First-principles data

tetragonal ordered Sr0.75Ca0.25H2 (#139) was studied in SOGGA, where its average volume per atom equals 15.3 Å³/atom. The (110) facet of tetragonal ordered Sc2Mg0.5Zn2.5 (#123) was studied in r2SCAN meta-GGA, where its vacuum work function equals 3.85 eV. Within DFT (PBEsol), monoclinic MoAl4 (#8) is found to have an average volume per atom of 15.9 Å³/atom. Within HSE06 hybrid DFT, Rb2CaCd2S4 (C2/m) is found to have a calculated energy gap of 2.83 eV. Within r²SCAN with HSE06 band edges, interstitial H in tetragonal MgGa2SiN4 (#121) (at the chemical potential limit most favorable to the defect) is found to have a formation energy in the +1 charge state with the Fermi level at the valence band maximum of -0.43 eV and a formation energy in the -1 charge state with the Fermi level at the valence band maximum of 5.87 eV. In0.25Al0.4375Ga0.3125Sb/GaAs1−xSbx (x = 0.875) (substrate: GaSb(001)) was studied in HSE06 with spin–orbit coupling, where its conduction band discontinuity ΔE_c (positive if higher in GaAs0.125Sb0.875) equals -0.514 eV, its valence band discontinuity ΔE_v (positive if higher in In0.25Al0.4375Ga0.3125Sb) equals -0.094 eV, its calculated band gap E_g of In0.25Al0.4375Ga0.3125Sb equals 1.046 eV and its calculated band gap E_g of GaAs0.125Sb0.875 equals 0.438 eV. Ba6PtAu2O (P21/c) was studied in r2SCAN meta-GGA, where its electron occupation of the 2p subshell per oxygen atom equals 5.4 and its centroid of the occupied O 2p PDOS (E_F = 0) equals -3.59 eV. Within r2SCAN meta-GGA, monoclinic cesium metaniobate (#14) is found to have a mean polar LO phonon energy of 44 meV. Within r²SCAN with spin–orbit coupling, monoclinic C4H14Ga2N2Se5 (#15) is found to have a SOC-induced valence-band spin splitting of 0.00 meV, a valence-band spin-splitting constant of 0.00 eV Å, an energy separation of the spin-split conduction bands of 0.00 meV and a CB spin-splitting coefficient α of 0.00 eV Å. tetragonal ordered Si0.5Ge0.5 (#119) (keeping the SiSn lattice) was studied in WC, where its electronic density of states near the Fermi level (within about 0.2 eV) equals 0.471 states/eV per atom and its mean Fermi speed equals 11.27 10⁵ m/s. A Zn vacancy in tetragonal MgCdZn2Se4 (#121) (at the chemical potential limit most favorable to the defect) was studied in r²SCAN+rVV10 with HSE06 band edges (remark: further charges may be stable), where its formation energy in the +4 charge state with the Fermi level at the valence band maximum equals 2.65 eV, its formation energy in the +3 charge state with the Fermi level at the valence band maximum equals 1.92 eV, its formation energy in the +2 charge state with the Fermi level at the valence band maximum equals 1.65 eV, its formation energy in the 0 charge state with the Fermi level at the valence band maximum equals 2.37 eV, its formation energy in the -1 charge state with the Fermi level at the valence band maximum equals 2.77 eV and its formation energy in the -2 charge state with the Fermi level at the valence band maximum equals 4.01 eV. Within r2SCAN meta-GGA, orthorhombic YSc3Pt2 (#26) is found to have a stiffness matrix element C11 of 137 GPa, a stiffness matrix element C12 of 87.0 GPa, a stiffness matrix element C13 of 65.4 GPa, a stiffness matrix element C22 of 135 GPa, a stiffness matrix element C23 of 72.1 GPa and a stiffness matrix element C33 of 125 GPa.